Simulation summary

Compound, Space group, System, Functional, Result
PtFe6Mn, Pmm2, -, PET-OMat-S (machine-learned potential), formation energy per atom -0.01 eV atom⁻¹
Cr2MgTe4, Fd-3m, -, r²SCAN+rVV10, electron DOS effective mass 1.7 mₑ; effective conduction band density of states (300 K) 5.4e+19 cm^-3; energy difference from the first conduction band to the next with the same spin 0.00 eV; spin splitting between the conduction band edges 0.57 eV; effective mass of holes 1.1 mₑ; valence-band density-of-states effective mass 1.5 mₑ
Al4Sr5, C2/m, -, r2SCAN, aluminum 3p occupation number per atom 3.0; occupied Al 3p band centre relative to E_F -1.24 eV
AmAlSrO4, I4mm, -, r2SCAN, Al quadrupolar coupling magnitude 5.63 MHz; highest ν_NQR(Al) 1.68 MHz
ZrScP2, P63/mmc, -, r2SCAN, net magnetization 0.00 μ_B/atom
Mo5Bi14O36, C2, "substitutional Sn on the Bi site, 4c position, (x, y, z) = (0.24, 0.0, 0.81)", r²SCAN with HSE06 band edges, transition level ε(+/-) measured from the VBM 2.04 eV; transition level ε(+/-) measured down from the CBM 1.60 eV
D024 Ni3Ti, -, "neutral vacancy on the Ni sublattice, 6g position, fractional coordinates 0.5, 0, 0, Ni-rich chemical potential", r2SCAN, defect formation energy (no ionic relaxation) 2.03 eV; ΔM_tot 0.0 μ_B
PdPtCo3, R3m, -, PBEsol+DMFT, largest persistent d-electron local moment in the paramagnet 1.638 μ_B; highest instantaneous on-site magnetic moment of the d electrons 1.890 μ_B
VSc2N3, C2/m, -, r2SCAN, formation energy per atom -1.86 eV atom⁻¹
GaIn2Au4, Cmcm, -, r2SCAN, average QTAIM atomic volume of Au 23.9 Å3; average QTAIM atomic volume of In 19.8 Å3; average QTAIM atomic volume of Ga 20.0 Å3
RhSr2F7, P21/c, -, r2SCAN, Fröhlich coupling constant α for electrons 14.0; mean polar LO phonon energy 35 meV
InMnLa3S7, P63, -, r2SCAN, volume per atom 23.9 A^3/atom